crystal & space group & theory & result \\
\hline
InGa2Al2P5 & R3m, No. 160 & DFT (PBE) & volume of the conventional unit cell (hexagonal axes) 662.0 Å³; number of formula units Z 3 \\
GaB2P3 & Imm2 & r2SCAN meta-GGA & unit cell volume (Z = 2) 169.6 Å³ \\